Pb(001)/LaAlO3(11−20) by r²SCAN+rVV10 (remark: this method failed a lab check: a work of adhesion's change between two substrates) -> work of separation 0.480 J/m², work of adhesion (at most twice the metal's surface energy) 0.483 J/m², contact angle 88.0 degrees
P4/mmm TiAl(110) on Pm-3m LaAlO3(110) by r²SCAN+rVV10 (remark: this method failed a lab check: work of separation) -> work of separation 1.58 J/m²
hexagonal WSe2(0001) deposited on tetragonal CuInSe2(101) by r²SCAN+rVV10 -> work of separation 0.22 J/m², shortest distance across 3.43 Å, interface dipole -0.05 eV
F-43m AlP(110) on I-42d CuInS2(110) by r²SCAN+rVV10 -> work of separation 1.84 J/m², shortest distance across 2.25 Å, interface dipole 0.09 eV
cubic TiW(100) [bcc (100)] deposited on tetragonal Ca4Sb2O(001) by r²SCAN+rVV10 (remark: this method failed a lab check: work of separation) -> work of separation 1.70 J/m²
P63/mmc NbSe2(0001) on P63/mmc PtSn(10-11), fit 2 by r²SCAN+rVV10 -> work of separation 1.28 J/m², shortest distance across 2.49 Å, contact potential 0.916 eV
Au(001) on LiTaO3(10−10) (lithium niobate structure) by r²SCAN+rVV10 (remark: this method failed a lab check: a work of adhesion's change between two substrates) -> work of separation 0.640 J/m², work of adhesion (at most twice the metal's surface energy) 0.638 J/m², contact angle 123 degrees
orthorhombic YF3(010) deposited on cubic Cu3VS4(110) by r²SCAN+rVV10 -> work of separation 0.47 J/m², shortest distance across 2.01 Å, interface dipole -0.33 eV
tetragonal In(101) deposited on orthorhombic YBO3(100) by r²SCAN+rVV10 (remark: this method failed a lab check: work of separation) -> work of separation 0.83 J/m²
I4/mmm Sr3Ti2O7(001) on P-4m2 Ga2AsP(001) [zincblende (100)] by r²SCAN+rVV10 -> work of separation 1.17 J/m², shortest distance across 1.90 Å, interface dipole -2.97 eV
cubic ThO2(111) deposited on rhombohedral Al2O3(0001) by r²SCAN+rVV10 -> work of separation 1.59 J/m², shortest distance across 1.78 Å, interface dipole -0.671 eV
hexagonal NbSe2(0001) deposited on cubic ZnSe(100) by r²SCAN+rVV10 (remark: this method failed a lab check: work of separation) -> work of separation 0.342 J/m²
orthorhombic RbO(011) deposited on tetragonal CuGaS2(110) by r²SCAN+rVV10 -> work of separation 0.273 J/m², shortest distance across 3.25 Å, interface dipole -2.10 eV
cubic YPt2(100) deposited on tetragonal WO3(001) by r²SCAN+rVV10 (remark: this method failed a lab check: work of separation) -> work of separation 2.92 J/m²
orthorhombic HfSi(001) deposited on tetragonal TaO2(110) by r²SCAN+rVV10 -> work of separation 2.03 J/m², shortest distance across 2.00 Å, contact potential 0.15 eV
Pd(111)/YAlO3(100) by r²SCAN+rVV10 (remark: this method failed a lab check: a work of adhesion's change between two substrates) -> work of separation 1.43 J/m², work of adhesion (at most twice the metal's surface energy) 1.43 J/m², contact angle 104 degrees
cubic Ir2P(100) deposited on tetragonal TiAl(001) by r²SCAN+rVV10 -> work of separation 7.97 J/m², shortest distance across 2.55 Å, contact potential 0.367 eV
cubic CdF2(110) deposited on tetragonal CuGaS2(110) by r²SCAN+rVV10 -> work of separation 1.12 J/m², shortest distance across 1.86 Å, interface dipole -1.19 eV
P21/c MoO2(10-1) on Pm-3m VRh3(110) by r²SCAN+rVV10 -> work of separation 2.36 J/m², shortest distance across 1.77 Å, contact potential 1.98 eV
Pnma Pd3B(010) on Cmcm Ta3N5(001) by r²SCAN+rVV10 (remark: this method failed a lab check: work of separation) -> work of separation 1.96 J/m²
P42/mnm Bi2MgO6(110) on F-43m GaP(110) by r²SCAN+rVV10 -> work of separation 2.22 J/m², shortest distance across 1.60 Å, interface dipole 1.71 eV
TiAl(101)/polar orthorhombic hafnia-structured HfO2(110) by r²SCAN+rVV10 (remark: this method failed a lab check: a work of adhesion's change between two substrates) -> work of separation 1.93 J/m², work of adhesion (at most twice the metal's surface energy) 1.93 J/m², contact angle 93.3 degrees
Cmcm CsCuO(010) on P63/mmc Zr2N2S(0001) by r²SCAN+rVV10 -> work of separation 0.33 J/m², shortest distance across 3.25 Å, interface dipole -2.30 eV
Ru(0001) on MoC(10−11) (tungsten carbide structure) by r²SCAN+rVV10 -> work of separation 4.61 J/m², work of adhesion (at most twice the metal's surface energy) 4.61 J/m², contact angle 65 degrees, spacing 2.08 Å
orthorhombic Cr3C2(001) deposited on cubic AlSb(100) by r²SCAN+rVV10 (remark: this method failed a lab check: work of separation) -> work of separation 2.25 J/m²
Im-3m Na(100) on I4/m Zr5Te4(110) by r²SCAN+rVV10 -> work of separation 0.543 J/m², shortest distance across 3.03 Å, contact potential -0.913 eV
cubic LaS(100) deposited on tetragonal Mo2N(100), fit 2 by r²SCAN+rVV10 -> work of separation 1.67 J/m², shortest distance across 2.62 Å, contact potential -1.93 eV
Au(111)/Bi2O3(010) by r²SCAN+rVV10 (remark: this method failed a lab check: a work of adhesion's change between two substrates) -> work of separation 0.590 J/m², work of adhesion (at most twice the metal's surface energy) 0.591 J/m², contact angle 121 degrees
Fe(110)/HfN(001) by r²SCAN+rVV10 -> work of separation 3.35 J/m², work of adhesion (at most twice the metal's surface energy) 3.35 J/m², contact angle 80 degrees, spacing 2.26 Å
Fm-3m YN(100) on Ia-3 Ho2O3(100) by r²SCAN+rVV10 -> work of separation 0.672 J/m², shortest distance across 2.14 Å, interface dipole -0.465 eV
Fm-3m NaI(100) on Pnma BaI2(001) by r²SCAN+rVV10 -> work of separation 0.293 J/m², shortest distance across 3.14 Å, interface dipole -0.0563 eV
tetragonal WO3(001) deposited on orthorhombic CsS(101) by r²SCAN+rVV10 -> work of separation 0.431 J/m², shortest distance across 2.95 Å, interface dipole 3.50 eV